Computed values

At the r2SCAN level, Ba2PtGe [P21/m] shows a reflectivity at 450 nm of 39 %, a reflectivity at 550 nm of 40 %, a reflectivity at 633 nm of 38 % and a reflectivity at 650 nm of 39 %.

At the r2SCAN level, Y5Pd4Cu [P4/mmm] shows a reflectivity at 450 nm of 32 %, a reflectivity at 550 nm of 47 %, a reflectivity at 633 nm of 60 % and a reflectivity at 650 nm of 62 %.

According to r2SCAN, Mg3PtIn [Pmmn] has a reflectivity at 450 nm of 68 %, a reflectivity at 550 nm of 69 %, a reflectivity at 633 nm of 72 % and a reflectivity at 650 nm of 72 %.

At the r2SCAN level, ScCoC2 [P4/nmm] shows a reflectivity at 450 nm of 44 %, a reflectivity at 550 nm of 48 %, a reflectivity at 633 nm of 54 % and a reflectivity at 650 nm of 55 %.

At the r2SCAN level, ordered YPt2In0.5Al1.5 [P-4m2] shows a reflectivity at 450 nm of 34 %, a reflectivity at 550 nm of 58 %, a reflectivity at 633 nm of 61 % and a reflectivity at 650 nm of 62 %.

At the r2SCAN level, Cu2CoTe3 [C2/m] shows a reflectivity at 450 nm of 37 %, a reflectivity at 550 nm of 42 %, a reflectivity at 633 nm of 49 % and a reflectivity at 650 nm of 48 %.

At the r2SCAN level, Ca4AlGe3 [Pmm2] shows a reflectivity at 450 nm of 47 %, a reflectivity at 550 nm of 39 %, a reflectivity at 633 nm of 38 % and a reflectivity at 650 nm of 38 %.

According to r2SCAN, rutile-type RuO2 has a reflectivity at 450 nm of 23 %, a reflectivity at 550 nm of 37 %, a reflectivity at 633 nm of 44 % and a reflectivity at 650 nm of 44 %.

According to r2SCAN, Zr4FePt [I422] has a reflectivity at 450 nm of 54 %, a reflectivity at 550 nm of 59 %, a reflectivity at 633 nm of 61 % and a reflectivity at 650 nm of 62 %.

At the r2SCAN level, SrCu11 [I41/amd] shows a reflectivity at 450 nm of 56 %, a reflectivity at 550 nm of 62 %, a reflectivity at 633 nm of 68 % and a reflectivity at 650 nm of 71 %.

At the r2SCAN level, La12Rh6Sn [Im-3] shows a reflectivity at 450 nm of 50 %, a reflectivity at 550 nm of 50 %, a reflectivity at 633 nm of 55 % and a reflectivity at 650 nm of 56 %.

At the r2SCAN level, Sc3Pt4 [R-3] shows a reflectivity at 450 nm of 45 %, a reflectivity at 550 nm of 52 %, a reflectivity at 633 nm of 56 % and a reflectivity at 650 nm of 56 %.